DFT results

When NbOS (space group #65) is calculated with PBE, the volume of the unit cell is 187.7 Å³ and the number of atoms in the cell is 12.
We ran rigid-ion Morse (force field) on ZrFe2SrO6 (space group #123) and found that its volume of the unit cell (Z = 1) is 112.1 Å³ and its volume per atom is 11.21 Å³.
We ran MACE-MPA-0 (machine-learned potential) on FeAsO4 (space group #63) and found that its volume of the unit cell is 295.8 Å³, its number of formula units Z is 4 and its volume per atom is 12.32 Å³.
We ran PBE on PbPtYLi (space group #216) and found that its volume of the unit cell (16 atoms) is 320.8 Å³.
When TiGeSe4 (space group #88) is calculated with PET-MAD-S 1.6 (machine-learned potential), the volume of the unit cell (24 atoms) is 516.8 Å³.
We ran r2SCAN+U on PuK2RbO5 (space group #71) and found that its volume of the unit cell (Z = 2) is 330.7 Å³.
When IrBi2 (space group P21/c) is calculated with PBEsol, the volume of the unit cell (12 atoms) is 294.8 Å³.
We ran r2SCAN+SOC on ZrRuSb (space group F-43m) and found that its volume of the unit cell is 251.8 Å³ and its number of formula units Z is 4.
We ran PBEsol on KSe8 (space group I-4m2) and found that its volume of the unit cell is 605.5 Å³ and its number of formula units Z is 2.
We ran r2SCAN+rVV10 on (OF2)(SF6) (space group P21) and found that its volume of the unit cell is 260.4 Å³ and its number of formula units Z is 2.
We ran LDA on SnCa3O5 (space group #140) and found that its volume of the unit cell (36 atoms) is 470.6 Å³.
When Al2CoMn (space group #123) is calculated with r2SCAN, the volume of the unit cell is 50.00 Å³ and the number of atoms in the cell is 4.
When NiCoHf2Si2Ge2 (space group #6) is calculated with PBEsol, the volume of the unit cell is 116.0 Å³, the number of atoms in the cell is 8 and the volume per atom is 14.50 Å³.
We ran PET-OMat-S (machine-learned potential) on Sc2Se2Te (space group #71) and found that its volume of the unit cell (10 atoms) is 272.0 Å³ and its volume per atom is 27.20 Å³.
When HfZr2CN2 (space group #156) is calculated with PBEsol, the volume of the unit cell is 71.82 Å³ and the number of formula units Z is 1.
We ran r2SCAN on SrAs2O6 (space group P-31m) and found that its volume of the unit cell (9 atoms) is 112.2 Å³ and its volume per atom is 12.47 Å³.
We ran BLYP on Li2ScSbS4 (space group P2/m) and found that its volume of the unit cell (Z = 1) is 166.3 Å³.
When BiAlB2O6 (space group #167) is calculated with r2SCAN, the volume of the unit cell (hexagonal axes, Z = 6) is 612.6 Å³ and the volume per atom is 10.21 Å³.
We ran r2SCAN+rVV10 on Tl3Rb2CsBr6 (space group #12) and found that its volume of the unit cell (Z = 2) is 938.4 Å³.
When CrK4O4 (space group #2) is calculated with r2SCAN, the volume of the unit cell (18 atoms) is 329.8 Å³.
We ran r2SCAN+rVV10 on VCdO3 (space group #62) and found that its volume of the unit cell is 264.2 Å³, its number of atoms in the cell is 20 and its volume per atom is 13.21 Å³.
When BaTe3O8 (space group #15) is calculated with r2SCAN, the volume of the unit cell is 763.2 Å³ and the number of atoms in the cell is 48.
When MoP2 (space group #36) is calculated with r2SCAN, the volume of the unit cell (12 atoms) is 177.1 Å³.
We ran r2SCAN on Fe2CdTe4 (space group #7) and found that its volume of the unit cell is 444.9 Å³, its number of atoms in the cell is 14 and its volume per atom is 31.78 Å³.